Computed values

compound; space group; observed; functional; remark; E_form [eV per atom]
SiAs₄Te₇; P3̄m1, No. 164; -; r2SCAN+rVV10; -; 0.0
Sc₂CrF₉; P3̄m1, No. 164; -; r2SCAN; -; -3.9
Cu₂PbAs₂; I4̄2d, No. 122; -; PBEsol; -; 0.3
Pd₂AuZn; P4/mmm, No. 123; -; RPA@r2SCAN; -; -0.4
HfNbN; P4/nmm, No. 129; -; optB86b-vdW; -; -1.3
NbCo₃Ti₂; P4/mmm, No. 123; -; MACE-MPA-0 (machine-learned potential); -; -0.3
VCoSi2; P4/nmm; -; RPA@r2SCAN; -; -0.3
KB3O5; P21/c; K2B6O10 (phase not stated): formation enthalpy = -1107.4 kcal/mol (polycrystal, 298 K, solution calorimetry); PBE; -; -2.4
Ca2Au3; Cmcm; -; r2SCAN; -; -0.8
CaNi₂Cu₁₀; Fmmm, No. 69; -; r2SCAN; -; 0.0
ScCoBC; Pmc2₁, No. 26; -; BEEF-vdW; doubtful: it includes the strain energy of another functional's geometry; -0.3
Fe₃AlGe; R3̄m, No. 166; -; r2SCAN; -; -0.1
CdGePAs; I2₁2₁2₁, No. 24; -; r2SCAN; -; -0.2
MgBePN₃; Cc, No. 9; -; r2SCAN; -; -1.1
Sc₄Rh₂CuZn; R3̄m, No. 166; -; r2SCAN; -; -0.7
hercynite (FeAl₂O₄); -; formation enthalpy = -1995.3 kJ/mol (298 K); revTPSS; -; -2.4